Calculated properties

r2SCAN gives rhombohedral BaZnCr2O8 (barium zinc chromium oxide) (R-3, #148) a m*_DOS (electrons) of 13 m_e, a conduction band effective density of states Nc at 300 K of 1.1e+21 cm⁻³, an energy separation to the next conduction band of 0.06 eV, a mh* of 4.2 m_e, a mh* (DOS) of 13 m_e and a NV (300 K) of 1.2e+21 cm⁻³.